* Pt3NiSi4 [Pm]: PET-OMat-S (machine-learned potential) conventional cell volume 116.3 Å³, number of atoms in the cell 8